Q: What does vdW-DF-cx give for Co2CdMgO4 (space group Cmmm) (remark: another spin order may be lower)?
A: The net magnetic moment is 5.71 μB/formula unit.

Task: estimate the DFT (r2SCAN) result for MgLa5 (space group P4/mmm).
Answer: magnetic moment per formula unit 0.00 μB

Task: estimate the LDA+U result for VZrBr6 (space group P-31m).
Answer: total magnetic moment 0.00 μB per formula unit

Task: estimate the DFT (r2SCAN) result for AlAg2CaF8 (space group P2/m).
Answer: magnetic moment 1.00 μB per formula unit

Q: What does PBEsol+SOC give for rock-salt plutonium phosphide?
A: The magnetic moment per formula unit is 4.40 μB.

Q: What does DFT (r2SCAN) give for Ni3Co3C (space group P-3m1) (remark: the magnetic order is undecided)?
A: The total magnetic moment per formula unit is 7.72 μB.

Q: What does DFT (r2SCAN) give for Cu2SiS3 (space group Cmc21)?
A: The net magnetic moment is 0.00 μB/formula unit.

Task: estimate the SCAN+rVV10 result for Fe2Te (space group C2/m) (remark: another spin order may be lower).
Answer: net moment 5.29 μB/formula unit

Q: What does DFT (r2SCAN) give for LiAgAl2Se4 (space group I-4)?
A: The magnetic moment per formula unit is 0.00 μB.

Q: What does DFT (LDA) give for FeI3 (ferric iodide) (space group R-3) (remark: doubtful: the smearing may have much effect on the result; other calculations of this phase find no net moment)?
A: The magnetic moment is 4.22 μB/formula unit.

Task: estimate the DFT (r2SCAN) result for Ru3Sr4O12 (space group Pmn21).
Answer: total magnetic moment 2.37 μB per formula unit

Q: What does AM05 give for SrTiF5 (space group C2/c) (remark: other calculations of this phase find no net moment)?
A: The net magnetic moment is 1.00 μB/formula unit.

Task: estimate the DFT-PBEsol result for MnLiAgS2 (space group I-4m2) (remark: not the ground state).
Answer: total magnetic moment per formula unit 4.59 μB

Q: What does PBEsol+SOC give for GaIr2U2 (space group P4/mbm) (remark: another spin order may be lower)?
A: The net magnetic moment per formula unit is 0.55 μB.

Task: estimate the optB86b-vdW result for CdAgZr2 (space group P4/mmm).
Answer: net magnetic moment per formula unit 0.00 μB

Task: estimate the DFT (r2SCAN) result for Ti5SiTe2 (space group I4/mcm).
Answer: magnetic moment 0.00 μB per formula unit

Task: estimate the DFT (r2SCAN) result for SnFeAg2Se2S2 (space group Pc) (remark: not the ground state).
Answer: magnetic moment 4.00 μB per formula unit

Q: What does r2SCAN+D4 give for LiNb2Se4 (space group Pmma)?
A: The magnetic moment per formula unit is 0.00 μB.

Task: estimate the HSEsol result for Cd4Se3S (space group Pmn21).
Answer: net moment per formula unit 0.00 μB

Q: What does DFT (r2SCAN) give for Zn2Ba5 (space group C2/c)?
A: The total magnetic moment per formula unit is 0.00 μB.

Task: estimate the DFT (r2SCAN) result for Y2NpPuO8 (space group Pmmm).
Answer: total magnetic moment per formula unit 5.00 μB

Task: estimate the DFT (r2SCAN) result for Cs2SbI6 (space group Fm-3m).
Answer: net moment 0.00 μB/formula unit

Task: estimate the r2SCAN+rVV10 result for H2BPO5 (space group P1).
Answer: magnetic moment per formula unit 0.00 μB

Q: What does DFT (r2SCAN) give for SnBeAsP (space group Cc)?
A: The net moment per formula unit is 0.00 μB.